Ti4Pt2In5 intermetallic (space group P2/m, #10) / r2SCAN meta-GGA / convex hull distance ΔE_hull: 33 meV/atom / E_coh: 4.33 eV/atom / density of states at the Fermi level: 0.35 per eV per atom / Sommerfeld parameter γ from the bare DOS at E_F: 9.0 mJ/(mol K²) / volumetric mass density: 9.13 g cm⁻³ / SOC-corrected formation energy: -0.503 eV/atom
Ag5Au4Zn4 (space group I4/m) / r2SCAN meta-GGA / convex hull distance ΔE_hull: 55 meV/atom / E_coh: 2.71 eV/atom / density of states at the Fermi level: 0.25 per eV per atom / Sommerfeld parameter γ from the bare DOS at E_F: 7.7 mJ/(mol K²) / volumetric mass density: 12.43 g cm⁻³ / SOC-corrected formation energy: -0.103 eV/atom
Pt2ZnIn intermetallic (space group I4/mmm, #139) / r2SCAN meta-GGA / convex hull distance ΔE_hull: 85 meV/atom / E_coh: 4.35 eV/atom / density of states at the Fermi level: 0.22 per eV per atom / Sommerfeld parameter γ from the bare DOS at E_F: 2.08 mJ/(mol K²) / volumetric mass density: 14.91 g cm⁻³ / SOC-corrected formation energy: -0.508 eV/atom
hcp aluminum (Al) (space group P63/mmc, #194) / r2SCAN meta-GGA / isochoric molar heat capacity at 50 K: 3.2 J/(mol K) / isochoric molar heat capacity at 100 K: 11.8 J/(mol K) / isochoric molar heat capacity at 200 K: 20.0 J/(mol K) / isochoric molar heat capacity at 298 K: 22.5 J/(mol K) / isochoric molar heat capacity at 600 K: 24.3 J/(mol K) / isochoric molar heat capacity at 1000 K: 24.7 J/(mol K); vs expt.: Al (fcc, Fm-3m): heat capacity = 24.3 J/(mol K) (298 K)
WRuCoNi (space group Pmmm) / PBEsol+DMFT / electronic heat capacity coefficient: 18.156 mJ/(mol K²)
melt-quenched amorphous B0.53Si0.47O0.69N0.69 / r²SCAN+rVV10 (remark: a learned potential made the glass) / phonon contribution to the entropy at room temperature: 1.31 k_B per atom / zero-point energy: 123 meV/atom
NbSn intermetallic (space group Cmcm, #63) / PBEsol+DMFT / electronic heat capacity coefficient: 2.698 mJ/(mol K²)
hafnium titanium boride (HfTiB3) (space group Cmcm, #63) / r2SCAN meta-GGA / convex hull distance ΔE_hull: 59 meV/atom / E_coh: 6.86 eV/atom / density of states at the Fermi level: 0.35 per eV per atom / Sommerfeld parameter γ from the bare DOS at E_F: 4.10 mJ/(mol K²) / volumetric mass density: 8.36 g cm⁻³ / SOC-corrected formation energy: -0.942 eV/atom
ordered MgS0.5Se0.5 (space group R-3m, #166) / r2SCAN meta-GGA / lowest q = 0 optical phonon frequency ν_opt (minus sign if imaginary): 137.5 cm-1 / direction-averaged CLTE at room temperature: 15.94 ppm/°C / linear thermal expansion coefficient perpendicular to the c axis at room temperature: 16.07 ppm/°C / linear thermal expansion coefficient parallel to the c axis at room temperature: 15.67 ppm/°C / Grüneisen γ(300 K): 1.738 / Cp (300 K): 47.22 J/(mol K)
2H-VTe2 (space group P63/mmc), on the lattice of TaTe2 / PBEsol+DMFT / electronic heat capacity coefficient: 22.785 mJ/(mol K²)
Pd2SbTe2 (space group P63/mmc, #194) / r²SCAN+rVV10 / convex hull distance ΔE_hull: 0.0 meV/atom / E_coh: 3.73 eV/atom / density of states at the Fermi level: 0.42 per eV per atom / Sommerfeld parameter γ from the bare DOS at E_F: 5.00 mJ/(mol K²) / volumetric mass density: 8.56 g cm⁻³ / SOC-corrected formation energy: -0.386 eV/atom
PrP5 (space group P21/m) / r2SCAN meta-GGA / isochoric molar heat capacity at 50 K: 28.2 J/(mol K) / isochoric molar heat capacity at 100 K: 64.8 J/(mol K) / isochoric molar heat capacity at 200 K: 109.2 J/(mol K) / isochoric molar heat capacity at 298 K: 127.8 J/(mol K) / isochoric molar heat capacity at 600 K: 143.4 J/(mol K) / isochoric molar heat capacity at 1000 K: 147.6 J/(mol K)
MgAgAuZn2 intermetallic (space group Cmcm, #63) / r2SCAN meta-GGA / convex hull distance ΔE_hull: 94 meV/atom / E_coh: 2.37 eV/atom / density of states at the Fermi level: 0.29 per eV per atom / Sommerfeld parameter γ from the bare DOS at E_F: 3.35 mJ/(mol K²) / volumetric mass density: 8.76 g cm⁻³ / SOC-corrected formation energy: -0.187 eV/atom
Ca2PdAu (space group P4/mmm) / r2SCAN meta-GGA / convex hull distance ΔE_hull: 35 meV/atom / E_coh: 3.67 eV/atom / density of states at the Fermi level: 0.42 per eV per atom / Sommerfeld parameter γ from the bare DOS at E_F: 4.00 mJ/(mol K²) / volumetric mass density: 7.07 g cm⁻³ / SOC-corrected formation energy: -0.748 eV/atom
Rh2AuZn3 intermetallic (space group P4/mmm, #123) / r2SCAN meta-GGA / convex hull distance ΔE_hull: 21 meV/atom / E_coh: 3.53 eV/atom / density of states at the Fermi level: 0.25 per eV per atom / Sommerfeld parameter γ from the bare DOS at E_F: 3.54 mJ/(mol K²) / volumetric mass density: 11.83 g cm⁻³ / SOC-corrected formation energy: -0.417 eV/atom
vanadium molybdenum antimonide (V4MoSb4) (space group I4/m, #87) / r2SCAN meta-GGA / convex hull distance ΔE_hull: 60 meV/atom / E_coh: 4.02 eV/atom / density of states at the Fermi level: 0.87 per eV per atom / Sommerfeld parameter γ from the bare DOS at E_F: 18.45 mJ/(mol K²) / volumetric mass density: 7.42 g cm⁻³ / SOC-corrected formation energy: -0.183 eV/atom
lanthanum rhodium gallium boride (LaRh3GaB) (space group Cmcm, #63) / r2SCAN meta-GGA / convex hull distance ΔE_hull: 72 meV/atom / E_coh: 5.62 eV/atom / density of states at the Fermi level: 0.16 per eV per atom / Sommerfeld parameter γ from the bare DOS at E_F: 2.34 mJ/(mol K²) / volumetric mass density: 8.57 g cm⁻³
BSi2Bi (space group I-42d, #122) / PET-OMAD-S (machine-learned potential) / lowest q = 0 optical phonon frequency ν_opt (minus sign if imaginary): 77.07 cm-1 / direction-averaged CLTE at room temperature: 8.225 ppm/°C / Grüneisen γ(300 K): 1.232 / Cp (300 K): 81.00 J/(mol K) / standard entropy at 298.15 K: 99.80 J/(mol K)
Hf3GeCN (space group P-3m1, #164) / r2SCAN meta-GGA / convex hull distance ΔE_hull: 88 meV/atom / E_coh: 7.08 eV/atom / density of states at the Fermi level: 0.27 per eV per atom / Sommerfeld parameter γ from the bare DOS at E_F: 3.84 mJ/(mol K²) / volumetric mass density: 12.26 g cm⁻³ / SOC-corrected formation energy: -1.187 eV/atom
Ga3Sn5 intermetallic (space group Cmmm, #65) / r2SCAN meta-GGA / convex hull distance ΔE_hull: 227 meV/atom / E_coh: 2.88 eV/atom / density of states at the Fermi level: 0.45 per eV per atom / Sommerfeld parameter γ from the bare DOS at E_F: 8.56 mJ/(mol K²) / volumetric mass density: 6.90 g cm⁻³ / SOC-corrected formation energy: 0.231 eV/atom
Ca4La4IrRu intermetallic (space group I4/mmm, #139) / PBEsol+DMFT / electronic heat capacity coefficient: 18.65 mJ/(mol K²)
TaFeSi2 (space group Immm) / r2SCAN meta-GGA / convex hull distance ΔE_hull: 25 meV/atom / E_coh: 5.92 eV/atom / density of states at the Fermi level: 0.36 per eV per atom / Sommerfeld parameter γ from the bare DOS at E_F: 3.40 mJ/(mol K²) / volumetric mass density: 9.41 g cm⁻³ / SOC-corrected formation energy: -0.429 eV/atom
CrAsTe (space group P213, #198) / r2SCAN meta-GGA / phonon entropy at 50 K: 8.7 J/(mol K) / phonon entropy at 100 K: 32.1 J/(mol K) / phonon entropy at 200 K: 72.0 J/(mol K) / phonon entropy at 298 K: 99.0 J/(mol K) / phonon entropy at 600 K: 149.7 J/(mol K) / phonon entropy at 1000 K: 187.5 J/(mol K)
MgCu6OF11 (space group P1, #1) / r2SCAN meta-GGA / convex hull distance ΔE_hull: 72 meV/atom / E_coh: 3.90 eV/atom / density of states at the Fermi level: 0.29 per eV per atom / Sommerfeld parameter γ from the bare DOS at E_F: 12.9 mJ/(mol K²) / volumetric mass density: 4.68 g cm⁻³
Fe4IrGa intermetallic (space group P4/mmm, #123) / r2SCAN meta-GGA / convex hull distance ΔE_hull: 79 meV/atom / E_coh: 4.88 eV/atom / density of states at the Fermi level: 0.46 per eV per atom / Sommerfeld parameter γ from the bare DOS at E_F: 6.48 mJ/(mol K²) / volumetric mass density: 10.67 g cm⁻³ / SOC-corrected formation energy: -0.113 eV/atom
BaNiPF (space group P4/nmm), +0.8% biaxial strain in the (001) plane / PBEsol+DMFT / electronic heat capacity coefficient: 3.500 mJ/(mol K²)
crystalline Pd3In7 / r2SCAN meta-GGA / (V_compound − V_elements)/V_elements: -6.39 % / Δ_fH: -448 kJ/mol / energy above the convex hull of competing phases: -42 kJ/mol / elastic modulus (E): 122 GPa / bulk modulus (K): 87 GPa / shear modulus G: 48 GPa
ruthenium platinum oxide (RuPtO4) (space group P21/c, #14), (010) slab, 6.7-Å-thick slab / PBEsol+DMFT / electronic heat capacity coefficient: 21.594 mJ/(mol K²)
thallium silver neptunium oxide (Tl4AgNp3O12) (space group Im-3m, #229) / r2SCAN meta-GGA / convex hull distance ΔE_hull: 35 meV/atom / E_coh: 5.03 eV/atom / density of states at the Fermi level: 0.72 per eV per atom / Sommerfeld parameter γ from the bare DOS at E_F: 34.0 mJ/(mol K²) / volumetric mass density: 9.39 g cm⁻³ / SOC-corrected formation energy: -2.113 eV/atom
spinel zinc gallate (ZnGa2O4) / r2SCAN meta-GGA / equilibrium volume at room temperature: 10.43 Å3/atom / ρ(300 K): 6.12 g cm⁻³ / B_static: 198 GPa / bulk modulus B at 0 K: 192 GPa / bulk modulus B at room temperature: 190 GPa / isobaric heat capacity at room temperature: 133.0 J/(mol K); vs expt.: density = 6.1544 g/cm³, bulk modulus = 233 GPa (spinel)
lanthanum bismuth selenide (La5Bi4Se) (space group Immm, #71) / r²SCAN+rVV10 / convex hull distance ΔE_hull: 12 meV/atom / E_coh: 4.89 eV/atom / density of states at the Fermi level: 0.30 per eV per atom / Sommerfeld parameter γ from the bare DOS at E_F: 7.1 mJ/(mol K²) / volumetric mass density: 7.70 g cm⁻³ / SOC-corrected formation energy: -1.476 eV/atom
KSbB2O6 (space group Cc, #9) / r2SCAN meta-GGA / isochoric molar heat capacity at 50 K: 29 J/(mol K) / isochoric molar heat capacity at 100 K: 70 J/(mol K) / isochoric molar heat capacity at 200 K: 124 J/(mol K) / isochoric molar heat capacity at 298 K: 158 J/(mol K) / isochoric molar heat capacity at 600 K: 210 J/(mol K) / isochoric molar heat capacity at 1000 K: 233 J/(mol K)